Computed values

crystal; symmetry; theory; result
Hf4Zn3In; #47; DFT (r2SCAN); "energy above hull 65 meV/atom; cohesive energy 4.22 eV/atom; states at Fermi level 0.65 per eV per atom; unenhanced Sommerfeld coefficient 12.32 mJ/(mol K²); density 11.39 g/cm³; formation energy with spin-orbit coupling -0.186 eV/atom"
beta-Ti3Au; Pm-3n; PBEsol+DMFT; electronic heat capacity coefficient γ 10.608 mJ/(mol K²)
CaPtGe3; #107; DFT (r2SCAN); "energy above hull 38 meV/atom; cohesive energy 4.47 eV/atom; states at Fermi level 0.28 per eV per atom; unenhanced Sommerfeld coefficient 3.35 mJ/(mol K²); density 7.60 g/cm³; formation energy with spin-orbit coupling -0.586 eV/atom"
SrAu2Bi2; #139; r2SCAN+rVV10; "energy above hull 63 meV/atom; cohesive energy 3.38 eV/atom; states at Fermi level 0.36 per eV per atom; unenhanced Sommerfeld coefficient 4.25 mJ/(mol K²); density 10.82 g/cm³; formation energy with spin-orbit coupling -0.427 eV/atom"